| Formula | Space group | Method | Result |
|---|---|---|---|
| CuTa2PS2 | P6_3mc | LDA | unit cell volume 184.1 Å³; number of formula units Z 2 |
| Mo4CoGaS8 | F-43m | MACE-MPA-0 (machine-learned potential) | unit cell volume (56 atoms) 958.1 Å³ |
| In3N2As | P3m1 | GGA-PBEsol | unit cell volume (Z = 1) 114.1 Å³ |
| Ba3Cu6Si2Ge | C2/m | SevenNet-l3i5 (machine-learned potential) | unit cell volume 526.2 Å³; number of atoms in the cell 24 |